Calculated properties

According to r²SCAN, Pb₄Zr₃TiO₁₂ (PZT 75/25) (space group P1) has a K_0 of 86 GPa.